Computed values

r²SCAN+D3 predicts that non-crystalline As0.45Te0.55 (remark: a learned potential made the glass) has a per-atom formation energy of 0.112 eV/atom.